{"formula": "NbO2", "sg": "P2_1/c, No. 14", "xc": "r2SCAN meta-GGA", "average net Bader charge per Nb atom [e]": 2.50, "average net Bader charge per O atom [e]": -1.25}
{"formula": "Eu(SO4)F", "sg": "Pnma", "xc": "r2SCAN meta-GGA", "average net Bader charge per Eu atom [e]": 2.31, "average net Bader charge per S atom [e]": 4.12, "average net Bader charge per O atom [e]": -1.42, "average net Bader charge per F atom [e]": -0.77}